1. Ga2 N1 Sc6 (space group Fm-3m, #225): r2SCAN cell volume V 676.1 Å³, number of formula units Z 4, volume per atom 18.78 Å³
2. Al5 Be4 In5 Li2 N24 Si8 (space group P1, #1): HSE06 cell volume V (48 atoms) 492.5 Å³
3. Cd1 O6 Rb2 Se2 (space group R-3m, #166): MACE-MPA-0 (machine-learned potential) cell volume V (hexagonal axes, 33 atoms) 599.2 Å³
4. As2 O6 Sr1 (space group P-31m, #162): PBEsol cell volume V (Z = 1) 113.1 Å³
5. Ca3 Pt4 Y1 (space group I4/mmm, #139): HSE06 cell volume V 339.6 Å³, number of atoms in the cell 16
6. Ga1 Ni1 Sb1 (space group R-3m, #166): r2SCAN cell volume V (hexagonal axes, Z = 6) 321.7 Å³
7. AuCu2 (space group P-3m1): PET-OMat-S (machine-learned potential) cell volume V 42.67 Å³, number of atoms in the cell 3
8. Sr2SbTaO6 (space group I4/m): SevenNet-0 (machine-learned potential) cell volume V 294.9 Å³, number of atoms in the cell 20
9. O2 Pb1 (space group Pnma, #62): HSE06 cell volume V (Z = 4) 157.5 Å³
10. Hf1 N3 Ta1 Zr1 (space group P-3m1, #164): PBEsol cell volume V 134.0 Å³, number of atoms in the cell 12, volume per atom 11.17 Å³
11. Hf2 S3 Se3 Ti1 (space group R3, #146): LDA cell volume V (hexagonal axes) 564.5 Å³, number of formula units Z 3, volume per atom 20.91 Å³
12. Na2LiSb (space group F-43m): r2SCAN cell volume V (16 atoms) 367.3 Å³, volume per atom 22.96 Å³